rhombohedral MoRe3S4Te4 (space group R3m) by GGA-PBEsol → unit-cell volume (hexagonal axes) 761.0 Å³, number of atoms in the cell 36, volume per atom 21.14 Å³
AcOI (space group P4/nmm) by r2SCAN+rVV10 → unit-cell volume (6 atoms) 167.0 Å³
tetragonal Li2TlAsSe4 (space group I-42m) by MS-PBEl → unit-cell volume 426.5 Å³, number of atoms in the cell 16
trigonal Cu2Al (space group P-3m1) by GGA-PBEsol → unit-cell volume 73.54 Å³, number of atoms in the cell 6
tetragonal SrMg2InSn (space group I4mm) by PET-MAD-S 1.6 (machine-learned potential) → unit-cell volume 279.9 Å³, number of formula units Z 2
Ca2ReRh3 (space group R-3m) by PET-OMat-S (machine-learned potential) → unit-cell volume (hexagonal axes) 328.8 Å³, number of atoms in the cell 18
hexagonal YGa2 (space group P6/mmm) by PET-MAD (a learned potential that was trained on r2SCAN), at its own relaxed structure and not DFT's → unit-cell volume (3 atoms) 62.04 Å³, volume per atom 20.68 Å³
rhombohedral Ga7As4Sb3 (space group R3m) by GAM → unit-cell volume (hexagonal axes) 1163 Å³, number of formula units Z 3, volume per atom 27.70 Å³